DFT-LDA run on tausonite (strontium titanium trioxide) finished: cell volume = 57.39 Å³, number of atoms in the cell = 5, volume per atom = 11.48 Å³
r²SCAN+D3 run on LHO pyrochlore finished: cell volume = 1242 Å³, number of formula units Z = 8, volume per atom = 14.11 Å³